Calculations on the (010) surface plane of Zn<sub>3</sub>Cu<sub>2</sub> (space group Fdd2) (d<sub>slab</sub> = 9.2 Å) with HSE yield a N(E) within ~0.2 eV of E<sub>F</sub> of 0.266 states/eV per atom.

With HSE, we obtain for Ga<sub>2</sub>PtRh<sub>3</sub> (space group P2/m) a N(E) within ~0.2 eV of E<sub>F</sub> of 0.475 states/eV per atom, a G<sub>H</sub> of 84.96 GPa, an E<sub>Hill</sub> of 227.1 GPa, a Poisson's ratio from the Hill-averaged bulk and shear moduli of 0.337, a v<sub>L</sub> (polycrystal) of 5.181 km s⁻¹ and a polycrystalline shear wave velocity of 2.572 km s⁻¹.

Calculations on SnCd4Se4Te (space group R3m) (on the lattice of SnGe4Se4Te) with r²SCAN+rVV10 yield a N(E) within ~0.2 eV of E<sub>F</sub> of 0.131 states/eV per atom.

Calculations on NiPt<sub>5</sub>GeSi<sub>2</sub> (space group Amm2) with BEEF-vdW yield a N(E) within ~0.2 eV of E<sub>F</sub> of 0.235 states/eV per atom.

With r²SCAN, we obtain for Cu<sub>2</sub>ZrYGe<sub>2</sub> (space group P-6m2) a N(E) within ~0.2 eV of E<sub>F</sub> of 0.398 states/eV per atom.

With WC, we obtain for CoPt<sub>7</sub> (space group Fm-3m) a N(E) within ~0.2 eV of E<sub>F</sub> of 1.513 states/eV per atom, a spin polarization near E<sub>F</sub> of -26.89 % and a maximum spin magnetic moment on a single atom of 2.094 μB.

Calculations on MgZrAg (space group P4/nmm) with mTASK yield a N(E) within ~0.2 eV of E<sub>F</sub> of 0.283 states/eV per atom.

With HSE, we obtain for TiVSiC<sub>3</sub> (space group P3m1) (under +2.4% shear between [11-20] and [1-100]) a N(E) within ~0.2 eV of E<sub>F</sub> of 0.253 states/eV per atom, a strain energy E<sub>s</sub> of 2.401 meV per atom and a shear stress σ<sub>s</sub> of 2.794 GPa.

Calculations on Co4Ga3Pb (space group R-3m) with AM05 yield a N(E) within ~0.2 eV of E<sub>F</sub> of 0.689 states/eV per atom.

With rev-vdW-DF2, we obtain for Sc<sub>2</sub>Y<sub>2</sub>O (space group P4/mmm) (2 GPa) a N(E) within ~0.2 eV of E<sub>F</sub> of 1.068 states/eV per atom.

Calculations on TiNbS (space group P4/nmm) with TPSS yield a N(E) within ~0.2 eV of E<sub>F</sub> of 0.592 states/eV per atom.

With GGA-PBEsol, we obtain for TaTi2Mo3 (space group P4/mmm) a N(E) within ~0.2 eV of E<sub>F</sub> of 1.486 states/eV per atom, a directionally averaged bare plasma frequency of 7.453 eV, an in-plane Drude plasma frequency of 7.567 eV, a c-axis Drude plasma frequency of 7.220 eV, an orientation-averaged ρλ product of 4.782 10⁻¹⁶ Ω m² and a basal-plane ρλ of 4.540 10⁻¹⁶ Ω m².